DFT results

hexagonal MgTe(101̄0)/orthorhombic GeSe(100) heterostructure by r2SCAN+rVV10 with HSE06 band edges → valence band offset (MgTe relative to GeSe) -0.804 eV, conduction band offset (MgTe relative to GeSe) 0.978 eV
TiSn₂O₆ (space group P4₂/mnm, no. 136), (100)-oriented surface, terminated by 3 O over TiSn₂, from the bulk band edges by HSE06 → CBM depth below vacuum 5.38 eV
MgV₂(PO₄)₂(OH)₂ (space group P1̄, no. 2) by r2SCAN+U → average QTAIM charge of Mg 1.77 e, average QTAIM charge of V 2.03 e, average QTAIM charge of H 0.62 e, average QTAIM charge of P 3.90 e, average QTAIM charge of O -1.49 e
KHoW2O8 (space group C2/c), at 600 K by r2SCAN → cubic anharmonic force as a percentage of the harmonic force at classical thermal displacements 20, percent of heat-carrying phonon scattering due to four-phonon processes 18, percentage contribution of tunneling to thermal conductivity 32
dolomite-type SrSn(BO₃)₂ (space group R3̄, no. 148), (101̄4)-oriented surface, slab: large by learned potential, on a structure that it relaxed and DFT didn't → E_ads of CO (MLIP energy and geometry, no DFT relaxation) -0.41 eV
tetragonal AgInSe₂, Mn atom occupying an In lattice site (MnIn) by r2SCAN+rVV10 with HSE06 band edges (remark: further charges may be stable) → unpaired electron count at charge 0 4, unpaired electron count at charge -1 5
rhombohedral RbTmS₂(101̄4) with a cubic TiN(100) overlayer by r2SCAN+rVV10 (remark: this method failed a lab check: work of separation) → work of separation (WoS) 0.721 J m-2
Bi₈MnAl₇(BO₃)₁₆ (space group C2, no. 5), (110)-oriented surface by r2SCAN → surface energy σ 0.86 J m-2
BaWSe₄ (space group Pnma, no. 62) by HSE06 → theoretical electronic band gap 1.61 eV
TaPd4Cu (space group C2/m) by r2SCAN → CIE L* 80, colour parameter a* 1, colour coordinate b* 3, C*ab 3
Zr₃N₂ (space group R3̄c, no. 167) by r2SCAN → clean-limit λL (r2SCAN, SOC-corrected where applicable) 75 nm, ξ0 (clean limit, r2SCAN + any SOC correction) 1354 nm, r2SCAN λ⟨ω²⟩ with spin-orbit correction where applied 429 meV², electron-phonon-coupling-weighted log-average phonon energy 26.2 meV
K₃Y₃TiS₈ (space group R3̄m, no. 166) by r2SCAN+rVV10 → conduction-band effective mass parallel to the ab plane 1.5 m₀, electron effective mass along the c axis 6.3 m₀
InAl₂P₃ (space group P3m1, no. 156), pressurized to 1 GPa by r2SCAN → min. optical phonon freq. at Γ (imag. as negative) 68.20 cm-1, average lattice thermal conductivity at 300 K 37.23 W/(m·K), lattice thermal conductivity κ⊥ (normal to c) at 300 K 45.37 W/(m·K), c-axis κ_lat at 300 K 20.96 W/(m·K), κl,avg (300 K, no isotope scattering) 37.32 W/(m·K)
Li8BaAg4 (space group I4/mmm) by r2SCAN → CIE L* 92, colour parameter a* 0.00, colour coordinate b* 5, C*ab 5
Ca₂MgFe(CO₃)₄ (space group P1̄, no. 2), evaluated at temperature T = 300 K by r2SCAN+U → cubic anharmonic force as a percentage of the harmonic force at classical thermal displacements 13, percent of heat-carrying phonon scattering due to four-phonon processes 18, percentage contribution of tunneling to thermal conductivity 14
beta-WB (space group Cmcm), (111) surface by r2SCAN → DFT-r2SCAN adsorption energy of atomic oxygen -0.857 eV